Computed values

According to r2SCAN meta-GGA, monoclinic Sr$_{4}$Ni$_{4}$Sn$_{2}$Si$_{5}$Ge [Cm, no. 8] has a cell volume of 636.9 Å³ and a number of formula units Z of 2.
At the PET-OMat-S (machine-learned potential) level, tetragonal ZrPt$_{2}$Ag [I4/mmm, no. 139] shows a cell volume of 136.4 Å³ and a number of formula units Z of 2.
According to DFT-LDA, orthorhombic LuFe$_{2}$B$_{2}$C [Fmmm, no. 69] has a cell volume of 244.3 Å³ and a number of atoms in the cell of 24.
At the DFT (PBEsol) level, MgZnLa4O8 [Cmmm] shows a cell volume of 376.6 Å³ and a number of formula units Z of 2.
At the r2SCAN meta-GGA level, tetragonal WCo$_{7}$P$_{2}$ [I4/mmm, no. 139] shows a cell volume (Z = 2) of 224.8 Å³.
According to r²SCAN+rVV10, tetragonal Hg$_{4}$BeIn$_{2}$Te$_{8}$ [I$\bar{4}$m2, no. 119] has a cell volume (30 atoms) of 983.7 Å³.
According to r2SCAN meta-GGA, InGaSe2 [P21/m] has a cell volume of 250.1 Å³ and a number of formula units Z of 2.
According to PET-OMAD-S (machine-learned potential), monoclinic W$_{2}$P$_{3}$ [C2/m, no. 12] has a cell volume (Z = 4) of 304.4 Å³.
According to r2SCAN meta-GGA, cubic Mo$_{12}$Mn$_{12}$C$_{5}$ [F$\bar{4}$3m, no. 216] has a cell volume of 1478 Å³, a number of formula units Z of 4 and a volume per atom of 12.74 Å³.
At the r2SCAN meta-GGA level, NaLiMnI3Br [P1] shows a cell volume of 272.5 Å³ and a number of atoms in the cell of 7.
According to SevenNet-l3i5 (machine-learned potential), rhombohedral lithium hexafluoroantimonate [R$\bar{3}$, no. 148] has a cell volume (hexagonal axes) of 389.2 Å³, a number of formula units Z of 3 and a volume per atom of 16.21 Å³.
At the r2SCAN meta-GGA level, rhombohedral scandium zirconate [R3, no. 146] shows a cell volume (hexagonal axes, 57 atoms) of 663.5 Å³.
According to PBEsol+D3, cubic Sr$_{2}$AuSb [Fm$\bar{3}$m, no. 225] has a cell volume of 460.2 Å³ and a number of atoms in the cell of 16.
At the GFN1-xTB (tight binding) level, monoclinic Ni$_{8}$GeSi$_{7}$ [Pm, no. 6] (remark: doubtful: it relaxed to a cell whose proportions differ from the given one's by over 8%) shows a cell volume of 222.0 Å³, a number of formula units Z of 1 and a volume per atom of 13.87 Å³.
At the SevenNet-l3i5 (machine-learned potential) level, orthorhombic ScAl$_{3}$Si$_{2}$O$_{10}$ [Pnn2, no. 34] shows a cell volume (Z = 2) of 374.2 Å³ and a volume per atom of 11.69 Å³.
At the PET-OMAD-S (machine-learned potential) level, cubic Na$_{2}$Cd$_{3}$Te$_{4}$ [P$\bar{4}$3m, no. 215] shows a cell volume of 302.4 Å³, a number of formula units Z of 1 and a volume per atom of 33.60 Å³.
According to r²SCAN+U, CsNiCrF6 [Imma] has a cell volume (36 atoms) of 546.8 Å³ and a volume per atom of 15.19 Å³.
According to PET-MAD-S 1.6 (machine-learned potential), tetragonal CaZrN$_{2}$ [P4/nmm, no. 129] has a cell volume (Z = 2) of 128.3 Å³.
At the DFT (PBEsol) level, monoclinic Be$_{2}$TeO [Cm, no. 8] shows a cell volume (24 atoms) of 391.9 Å³ and a volume per atom of 16.33 Å³.
According to PBE+U, monoclinic potassium pentafluoromanganate(III) [C2/m, no. 12] has a cell volume (Z = 4) of 518.4 Å³.
At the optB86b-vdW level, hexagonal TaTeSe [P6$_{3}$mc, no. 186] shows a cell volume (6 atoms) of 145.1 Å³.
According to r²SCAN+rVV10, triclinic Cu$_{5}$InTe$_{4}$ [P1, no. 1] has a cell volume of 1846 Å³, a number of atoms in the cell of 80 and a volume per atom of 23.07 Å³.
According to r²SCAN+U, orthorhombic MnWF$_{5}$ [Amm2, no. 38] has a cell volume of 232.3 Å³ and a number of formula units Z of 2.
According to r2SCAN meta-GGA, orthorhombic cesium auride [Cmcm, no. 63] has a cell volume (8 atoms) of 321.0 Å³ and a volume per atom of 40.13 Å³.